Within r2SCAN meta-GGA, Zn2(AsO4)(OH) (space group P-1) (at 300 K) is found to have an ω at 50% κph accumulation of 47 1/cm and an ω at 90% κph accumulation of 139 1/cm.